CaPd(BO3)2 [R-3, no. 148], conduction electrons by HSE06+SOC -> Seebeck coefficient at 300 K (doping 1e+18 per cm³) -750 μV/K, Seebeck coefficient at 300 K (doping 1e+19 per cm³) -551 μV/K, Seebeck coefficient at 300 K (doping 1e+20 per cm³) -354 μV/K, Seebeck coefficient at 300 K (doping 1e+21 per cm³) -165 μV/K
ErNiBC [P4/nmm, no. 129], holes by r2SCAN+SOC (remark: The undoped crystal's own electrons and holes change the coefficient by 10 μV/K or more up to 10²¹ per cm³ at 300 K, up to 10²¹ at 600 K and up to 10²¹ at 900 K, and the second set's often at heavier doping and lower temperature too. Those values, of which some even have their sign reversed, hang on the overlap, and on giving electrons and holes the same relaxation time. r2SCAN can close a real gap) -> Seebeck coefficient at 300 K (doping 1e+18 per cm³) -2 μV/K, Seebeck coefficient at 300 K (doping 1e+19 per cm³) -2 μV/K, Seebeck coefficient at 300 K (doping 1e+20 per cm³) -3 μV/K, Seebeck coefficient at 300 K (doping 1e+21 per cm³) -4 μV/K